First-principles data

With r2SCAN, we obtain for ZrTi2MoZn2 [Cmmm] a unit cell volume (12 atoms) of 198.8 Å³. With AM05, we obtain for Y2O2Se [P-3m1] a unit cell volume (Z = 1) of 84.59 Å³.